Simulation summary

CuS (0001) (P63/mmc) on top of RbNdO2 (0001) (R-3m) / r²SCAN+rVV10 / closest atomic contact across the interface: 3.45 Å / interfacial dipole energy: 3.29 eV
Ti3AlC (100) (Pm-3m) on top of TaAs (001) (I41md) / r²SCAN+rVV10 / closest atomic contact across the interface: 2.10 Å / work function difference (Ti3AlC minus TaAs): -0.05 eV
YIr2 (110) (Fd-3m) on top of SiO2 (10-10) (P3221) / r²SCAN+rVV10 / closest atomic contact across the interface: 2.12 Å
Fd-3m LaMg2(100) on C2/m BiSe2(10-1) / r²SCAN+rVV10 / closest atomic contact across the interface: 2.47 Å / interfacial dipole energy: -1.54 eV
Ni2Si (101) (Pnma) on top of GaP (110) (F-43m) / r²SCAN+rVV10 / closest atomic contact across the interface: 2.17 Å / interfacial dipole energy: 0.26 eV
Ti8C5 (0001) (R-3m) on top of Bi2Se3 (0001) (R-3m) / r²SCAN+rVV10 / closest atomic contact across the interface: 2.49 Å / interfacial dipole energy: -0.206 eV
TiC (100) (Fm-3m) on top of ZnRh2O4 (100) (Fd-3m) / r²SCAN+rVV10 / closest atomic contact across the interface: 1.92 Å / interfacial dipole energy: -0.65 eV
P-6m2 MoP(0001) on Fd-3m Mg2GeO4(111) / r²SCAN+rVV10 / closest atomic contact across the interface: 1.93 Å / interfacial dipole energy: -2.63 eV
Fe4N (100) (Pm-3m) on top of NdSF (001) (P4/nmm) / r²SCAN+rVV10 / closest atomic contact across the interface: 2.42 Å / interfacial dipole energy: -0.706 eV
Au (111) (Fm-3m) on top of SiO2 (101) (P41212) / r²SCAN+rVV10 / closest atomic contact across the interface: 2.28 Å / interfacial dipole energy: -2.40 eV
Cu (111) (Fm-3m) on top of CdAs2 (100) (I4122) / r²SCAN+rVV10 / closest atomic contact across the interface: 2.28 Å / interfacial dipole energy: 1.05 eV
SiO2 (100) (I-42d) on top of IrF3 (10-14) (R-3c), lattice match 3 / r²SCAN+rVV10 / closest atomic contact across the interface: 1.62 Å
TbHg (110) (Pm-3m) on top of ZnAs2 (100) (P21/c) / r²SCAN+rVV10 / closest atomic contact across the interface: 2.61 Å / interfacial dipole energy: -0.31 eV
R-3 Pd20Te7(01-12) on P-4m2 HgCdTe2(100) [zincblende (110)] / r²SCAN+rVV10 / closest atomic contact across the interface: 2.55 Å / interfacial dipole energy: -0.133 eV
SiO2 (001) (P43212) on top of ScNbO4 (110) (P2/c) / r²SCAN+rVV10 / closest atomic contact across the interface: 1.61 Å
ScSi (001) (Cmcm) on top of AlN (10-10) (P63mc) / r²SCAN+rVV10 / closest atomic contact across the interface: 1.80 Å / interfacial dipole energy: 0.366 eV